[r²SCAN] In5GaSb6 (indium gallium antimonide) (C222, no. 21), biaxially strained by +1% in the (010) plane: energy relative to the unstrained cell = 1.170 meV/atom, mean in-plane stress, positive in tension = 0.576 GPa
[r2SCAN+U] CrBaAsO6 (P312, no. 149): nearest neighbours (As–O) = 1.83 Å, nearest neighbours (Cr–O) = 1.86 Å, nearest neighbours (Ba–O) = 2.70 Å
[r²SCAN] Nb5O12F (Pmma): gap slope with pressure = 10.0 meV/GPa, theoretical gap slope with log volume = -1.98 eV, hydrostatic bulk modulus = 198 GPa
[r2SCAN+rVV10] K2Na2TeS (P4mm): electrons per atom (filled shells, K 3p) = 6.0, band centre from the valence band top (filled shells, K 3p) = -13.69 eV, electrons per atom (filled shells, Te 5s) = 1.8, band centre from the valence band top (filled shells, Te 5s) = -9.22 eV, electrons per atom (filled shells, Te 5p) = 5.3, band centre from the valence band top (filled shells, Te 5p) = -0.76 eV